{"compound": "Cr₂MnAg₂Se₆", "space_group": "C2/m, No. 12", "method": "r2SCAN", "effective mass of electrons [mₑ]": 1.60}
{"compound": "RuRh₂Ta", "space_group": "P4/mmm, No. 123", "method": "OFR2", "remark": "doubtful: it includes the strain energy of another functional's geometry", "ΔEf [eV atom⁻¹]": -0.47}
{"compound": "anatase TiO2", "space_group": "I41/amd", "system": "interstitial Co", "method": "r2SCAN with HSE06 band edges", "remark": "further charges may be stable", "PL band width W(300 K) for hole capture by the +2 state [eV]": 0.68}
{"compound": "FeCr₄", "space_group": "C2/m, No. 12", "method": "r2SCAN", "fractional change in magnetic moment per fractional change in volume": 1.64, "bulk modulus [GPa]": 129}
{"compound": "PbThTe3", "space_group": "Fddd", "method": "r2SCAN", "incompressibility [GPa]": 19}
{"compound": "MnSeO₄·5H₂O", "space_group": "P1̄, No. 2", "method": "r2SCAN+U+rVV10", "valence-band effective DOS at room temperature [cm^-3]": 5e+20, "spacing between the uppermost valence band and the next one of like spin [eV]": 0.15, "E_VBM − E_VBM(opposite spin) [eV]": 2.07}
{"compound": "SnIrS₄", "space_group": "P2/m, No. 10", "system": "sheet, 1L nanosheet", "method": "rVV10", "cleavage energy Ecl [J/m²]": 0.61}
{"compound": "ZrHf₃Sc₄N₈", "space_group": "R3̄m, No. 166", "method": "r2SCAN", "electronic density of states at the Fermi level N(EF) [per eV per atom]": 0.23}
{"compound": "In₆YCa₅", "space_group": "Immm, No. 71", "method": "r2SCAN", "single-crystal elastic constant C11 [GPa]": 86.2, "single-crystal elastic constant C12 [GPa]": 34.7, "single-crystal elastic constant C13 [GPa]": 2.9, "single-crystal elastic constant C22 [GPa]": 54.1, "single-crystal elastic constant C23 [GPa]": 35.5, "single-crystal elastic constant C33 [GPa]": 86.5}
{"compound": "WPaTlO₆", "space_group": "Imma, No. 74", "method": "r2SCAN shifted to the HSE06 gap", "n∞": 2.14, "high-frequency dielectric constant": 4.57, "n(589 nm)": 2.22, "double refraction at long wavelengths": 0.018, "Δn at 589 nm": 0.019, "Abbe number": 18}
{"compound": "ZnLa₄Se₂S", "space_group": "P2/m, No. 10", "method": "r2SCAN+rVV10", "L*": 63, "color coordinate a*": 13, "yellowness (b*)": 23, "metric chroma C*ab": 26}
{"compound": "Al", "space_group": "P6/mmm", "method": "r2SCAN", "remark": "without LO-TO splitting", "ω_max(Γ) [1/cm]": 339}
{"compound": "lithium orthoantimonate", "space_group": "P2/c, No. 13", "system": "self-trapped hole", "method": "r2SCAN", "energy gain upon self-trapping [eV]": 0.93, "energy level above the valence band maximum [eV]": 2.36, "distortion energy E_dist [eV]": 1.43, "hopping barrier [eV]": 0.14}
{"compound": "ScNbGe", "space_group": "I4/mmm", "method": "r2SCAN", "first-neighbor distance r(Nb–Nb) [Å]": 2.75, "nearest-neighbour Nb–Ge distance [Å]": 2.80, "nearest-neighbour Sc–Ge distance [Å]": 2.82}
{"compound": "SnAl₃Pt₂Ca₂", "space_group": "Cm, No. 8", "method": "r2SCAN", "Fermi-level DOS projected onto Ca 3d orbitals (per eV per Ca atom)": 0.33, "Fermi-level DOS projected onto Pt 5d orbitals (per eV per Pt atom)": 0.15, "Fermi-level DOS projected onto Al 3p orbitals (per eV per Al atom)": 0.35, "Fermi-level DOS projected onto Sn 5s orbitals (per eV per Sn atom)": 0.038, "Fermi-level DOS projected onto Sn 5p orbitals (per eV per Sn atom)": 0.33}
{"compound": "RhMn₃Nb₂", "space_group": "P6₃/mmc, No. 194", "method": "r2SCAN", "remark": "metallic, and in good metals electrons carry most of the heat", "bulk modulus divided by modulus of rigidity": 1.59, "P-wave velocity VP [km s⁻¹]": 5.73, "shear-wave speed cs [km s⁻¹]": 3.35, "Debye sound velocity vD [km s⁻¹]": 3.72, "characteristic Debye temperature Θ [K]": 450, "minimum phonon thermal conductivity [W/(m·K)]": 1.1}